First-principles data

compound	symmetry	functional	result
Pd7La3As4	C2/m	DFT (r2SCAN)	La 5d electron count per atom (filled states) 2.0; mean energy of the filled lanthanum 5d states measured from the Fermi level -2.94 eV; La 4f electron count per atom (filled states) 0.2; mean energy of the filled lanthanum 4f states measured from the Fermi level -2.04 eV; Pd 4d electron count per atom (filled states) 9.3; mean energy of the filled palladium 4d states measured from the Fermi level -3.07 eV
CdSrK2Sb2	Pmc21	r2SCAN+rVV10	Sb 5p electron count per atom (filled states) 4.8; centroid of the occupied Sb 5p PDOS (E_VBM = 0) -1.38 eV
NpPaCs2Se6	Fm-3m	r2SCAN+rVV10	Cs 5p electron count per atom (filled states) 6.0; mean energy of the filled cesium 5p states measured from the Fermi level -7.61 eV; Pa 6d electron count per atom (filled states) 2.9; Pa 5f electron count per atom (filled states) 1.8; mean energy of the filled protactinium 5f states measured from the Fermi level -1.26 eV; Np 6d electron count per atom (filled states) 2.5
Y5Ge2B8	P4/mbm	DFT (r2SCAN)	Y 4d electron count per atom (filled states) 2.0; mean energy of the filled yttrium 4d states measured from the Fermi level -2.85 eV; Ge 4s electron count per atom (filled states) 1.3; mean energy of the filled germanium 4s states measured from the Fermi level -8.61 eV; Ge 4p electron count per atom (filled states) 3.1; mean energy of the filled germanium 4p states measured from the Fermi level -2.38 eV
Ba3Ce2UP6	C2/m	r2SCAN+rVV10	U 5f electron count per atom (filled states) 2.7; mean energy of the filled uranium 5f states measured from the Fermi level -0.94 eV; P 3p electron count per atom (filled states) 4.1; mean energy of the filled phosphorus 3p states measured from the Fermi level -1.70 eV
AlCuTb	P-62m	DFT (r2SCAN)	Tb 5d electron count per atom (filled states) 2.3; mean energy of the filled terbium 5d states measured from the Fermi level -2.16 eV; Cu 3d electron count per atom (filled states) 9.7; mean energy of the filled copper 3d states measured from the Fermi level -3.49 eV; Al 3p electron count per atom (filled states) 2.5; mean energy of the filled aluminum 3p states measured from the Fermi level -2.50 eV
Ga3ScLa	Cmcm	DFT (r2SCAN)	La 5d electron count per atom (filled states) 2.1; mean energy of the filled lanthanum 5d states measured from the Fermi level -1.87 eV; La 4f electron count per atom (filled states) 0.1; mean energy of the filled lanthanum 4f states measured from the Fermi level -1.43 eV; Sc 3d electron count per atom (filled states) 1.6; mean energy of the filled scandium 3d states measured from the Fermi level -1.24 eV
AgTlLiBr3	P21/m	r2SCAN+rVV10	Tl 6s electron count per atom (filled states) 1.9; centroid of the occupied Tl 6s PDOS (E_VBM = 0) -3.56 eV; Tl 6p electron count per atom (filled states) 0.9; Ag 4d electron count per atom (filled states) 9.9; centroid of the occupied Ag 4d PDOS (E_VBM = 0) -2.58 eV; Br 4p electron count per atom (filled states) 5.5
PdCs2As2	Cmcm	r2SCAN+rVV10	Cs 5p electron count per atom (filled states) 5.9; centroid of the occupied Cs 5p PDOS (E_VBM = 0) -9.55 eV; Pd 4d electron count per atom (filled states) 9.3; centroid of the occupied Pd 4d PDOS (E_VBM = 0) -2.29 eV; As 4s electron count per atom (filled states) 1.7; centroid of the occupied As 4s PDOS (E_VBM = 0) -10.32 eV
Sn6GaIn8	R-3	DFT (r2SCAN)	Ga 4p electron count per atom (filled states) 1.9; mean energy of the filled gallium 4p states measured from the Fermi level -4.68 eV; Sn 5s electron count per atom (filled states) 1.6; mean energy of the filled tin 5s states measured from the Fermi level -6.55 eV; Sn 5p electron count per atom (filled states) 2.3; mean energy of the filled tin 5p states measured from the Fermi level -3.01 eV
Ga2InCo	Cmcm	DFT (r2SCAN)	Co 3d electron count per atom (filled states) 8.0; mean energy of the filled cobalt 3d states measured from the Fermi level -1.57 eV; In 5s electron count per atom (filled states) 1.1; mean energy of the filled indium 5s states measured from the Fermi level -5.26 eV; In 5p electron count per atom (filled states) 1.8; mean energy of the filled indium 5p states measured from the Fermi level -4.28 eV
C12H9Cl5FeN3P3	P21/m	r2SCAN+rVV10	N 2p electron count per atom (filled states) 4.2; centroid of the occupied N 2p PDOS (E_VBM = 0) -4.41 eV; H 1s electron count per atom (filled states) 0.7; centroid of the occupied H 1s PDOS (E_VBM = 0) -6.86 eV; Cl 3p electron count per atom (filled states) 5.2; centroid of the occupied Cl 3p PDOS (E_VBM = 0) -4.48 eV
Zr2Ni	C2/m	DFT (r2SCAN)	Zr 4d electron count per atom (filled states) 3.1; mean energy of the filled zirconium 4d states measured from the Fermi level -1.75 eV; Ni 3d electron count per atom (filled states) 8.8; mean energy of the filled nickel 3d states measured from the Fermi level -2.45 eV
ordered Rb0.5K0.5TlI4	I-4	r2SCAN+rVV10	Tl 6p electron count per atom (filled states) 1.5; I 5p electron count per atom (filled states) 5.3; centroid of the occupied I 5p PDOS (E_VBM = 0) -1.17 eV
Mn5Sr6O15	R32	r2SCAN+U	Mn 3d electron count per atom (filled states) 4.9; centroid of the occupied Mn 3d PDOS (E_VBM = 0) -4.30 eV; O 2p electron count per atom (filled states) 5.1; centroid of the occupied O 2p PDOS (E_VBM = 0) -3.33 eV
CuPd2Hf3	P4/mmm	DFT (r2SCAN)	Hf 5d electron count per atom (filled states) 3.0; mean energy of the filled hafnium 5d states measured from the Fermi level -2.57 eV; Pd 4d electron count per atom (filled states) 9.1; mean energy of the filled palladium 4d states measured from the Fermi level -4.13 eV; Cu 3d electron count per atom (filled states) 9.6; mean energy of the filled copper 3d states measured from the Fermi level -3.49 eV